r2SCAN+U run on scheelite-type UGeO4 finished: enthalpy of formation = -2.8 eV atom⁻¹
r2SCAN meta-GGA run on MgCdHg3S5 in R3m, no. 160 finished: enthalpy of formation = -0.6 eV atom⁻¹
HSE06 hybrid DFT run on Na2RuBr6 in R-3, no. 148 (remark: doubtful: it includes the strain energy of another functional's geometry) finished: enthalpy of formation = -1.0 eV atom⁻¹
r2SCAN+rVV10 run on Li2HgPb in Fm-3m finished: enthalpy of formation = -0.3 eV atom⁻¹